When the (111) facet of D03 TaW3 (Ta termination above W) is calculated with r2SCAN meta-GGA, the electron work function is 3.75 eV.
We ran SCAN on ZrTa6C7 (C2/m, monoclinic) (remark: doubtful: it includes the strain energy of another functional's geometry) and found that its formation energy per atom is -0.69 eV/atom.
We ran r2SCAN+rVV10 on PdO2 (P63mc, hexagonal) and found that its valence-band separation Ev1 − Ev2 is 0.00 eV.
We ran r2SCAN+rVV10 on a film of Fm-3m Ir(111) on Pm-3m NiAl(111) and found that its work per unit area to separate the interface into two free surfaces is 4.18 J/m2, its closest atomic contact across the interface is 2.35 Å and its contact potential difference V_CPD is 1.21 eV.